Simulation summary

amorphous ZnSnO3, H on O's site; HSE06 (remark: this method missed its lab check; a learned potential made the glass; only 2 of 6 sites gave a value); SD of vertical charge transition level from E_VBM across defect sites (q: 0 → +1): 0.78 eV
ZnBeTe2 [P-4m2], Fe on Zn's site; the study of a defect in HSE06 (with r²SCAN+rVV10's lattice and size correction); defect acceptor charge transition level (CTL) relative to EV from the HSE06 hybrid functional: 1.82 eV; deepest defect level from the nearest band edge (HSE06): 0.69 eV